Crystal & Space group & Theory & Volume of the conventional unit cell [Å³] & Number of formula units Z & Volume per atom [Å³] \\
\hline
HfZrTa2V4Ge4 & No. 107 & HSE06 & 377.5 & 2 & 15.73 \\